DFT results

tetragonal MgRhCu2 (space group P4/mmm, tetragonal) / DFT-r2SCAN / cell volume V (4 atoms): 52.90 Å³
fcc calcium (space group Fm-3m, cubic) / DFT-r2SCAN / unit cell volume: 173.0 Å³ / number of atoms in the cell: 4 / volume per atom: 43.24 Å³
tetragonal NiZnC4N4 (space group P42/mcm, tetragonal) / DFT-r2SCAN / volume of the conventional unit cell: 355.8 Å³ / number of atoms in the cell: 20
triclinic MnZnO2 (space group P1, triclinic) / CHGNet 0.3.0 (machine-learned potential) (remark: doubtful) / cell volume (8 atoms): 106.0 Å³
orthorhombic AgInTeSe (space group I212121, orthorhombic) / r²SCAN+D4 / cell volume V (Z = 4): 489.3 Å³
monoclinic Cs4TeSeS4 (space group Cm, monoclinic) / DFT-HSE06 / unit cell volume (20 atoms): 747.9 Å³
TlGaSeTe (space group P4mm) / DFT-PBEsol / cell volume V: 100.6 Å³ / number of formula units Z: 1
Ba3V2O5F2 (space group I4/mmm) / PBE+U / unit cell volume (Z = 2): 369.4 Å³
cubic TiMn2Ga (space group Fm-3m, cubic) / r²SCAN+rVV10 (remark: doubtful) / unit cell volume (16 atoms): 224.1 Å³ / volume per atom: 14.01 Å³
orthorhombic Sr3BeO4 (space group Pbcm, orthorhombic) / r²SCAN+rVV10 / unit cell volume: 463.4 Å³ / number of formula units Z: 4
Lu2AsO4(N3) (space group P-1) / r²SCAN+rVV10 / cell volume: 275.0 Å³ / number of atoms in the cell: 20
hexagonal Ba3Sr (space group P-6m2, hexagonal) / DFT-r2SCAN / cell volume V: 254.3 Å³ / number of formula units Z: 1
rhombohedral Bi8S3 (space group R-3m, rhombohedral) / r²SCAN+rVV10 / unit-cell volume (hexagonal axes): 1019 Å³ / number of formula units Z: 3
Cs3SrPb2Cl9 (space group P-3m1) / DFT-r2SCAN / cell volume V (15 atoms): 549.1 Å³ / volume per atom: 36.61 Å³
SrZrAs2O8 (space group C2/m) / DFT-HSE06 / unit-cell volume (24 atoms): 365.9 Å³ / volume per atom: 15.25 Å³
trigonal Rh3NiGa2 (space group P-3m1, trigonal) / DFT-r2SCAN / unit-cell volume (6 atoms): 78.91 Å³